r2SCAN run on triclinic Gd₂Cu(SO₄)₂(TeO₃)₂(011) in P1̄, outermost layer a half-occupied layer of O, subsurface O, a half-occupied layer of S, O, a half-occupied layer of O and Gd finished: moment within spheres of topmost atoms (Gd) = 6.84 μB, moment within spheres of topmost atoms (Cu) = 0.67 μB
r²SCAN+rVV10 run on CsYbS2 in R-3m, (10-14) surface, ending in S over CsYb finished: moment within spheres of topmost atoms (Yb) = 0.73 μB